Calculated properties

When the (010) surface of Bi2Te2Se (space group P21/m) (10.8 Å film) is calculated with DFT (LDA) (remark: doubtful: the cell's symmetry or starting geometry may have kept it from a lower structure), the CBM depth below vacuum is 4.99 eV. We ran DFT-HSE06 on the (110) face of tetragonal Ag₂InAlTe₄ (space group I4̄) (top layer AgAlTe₂, then Te, from the bulk band edges) and found that its CBM depth below vacuum is 4.10 eV.